DFT results

We ran DFT (r2SCAN) on LiPdGa2 (Fm-3m) and found that its unit-cell volume is 227.9 Å³, its number of atoms in the cell is 16 and its volume per atom is 14.24 Å³. When HfRh₂Zn (Fm-3m, No. 225) is calculated with r2SCAN+D3(BJ)+SOC, the unit cell volume is 237.8 Å³, the number of atoms in the cell is 16 and the volume per atom is 14.86 Å³. We ran DFT (r2SCAN) on HoTl (Pm-3m) and found that its cell volume (Z = 1) is 52.72 Å³. When CsRbOsO₄ (I-4, No. 82) is calculated with DFT (r2SCAN), the unit-cell volume is 376.3 Å³ and the number of formula units Z is 2.